crystal, space group, theory, result
ZrCuGeAs, No. 129, DFT (r2SCAN), volume of the unit cell 133.2 Å³; number of atoms in the cell 8
In2PbZnCl6, No. 148, DFT (r2SCAN), unit cell volume (hexagonal axes) 847.7 Å³; number of formula units Z 3
C15 ZrCr2, No. 227, DFT (PBEsol), unit cell volume 350.5 Å³; number of atoms in the cell 24; volume per atom 14.60 Å³
Ba6Zn3InGe4, No. 5, PET-MAD-S 1.6 (machine-learned potential), conventional cell volume 888.1 Å³; number of formula units Z 2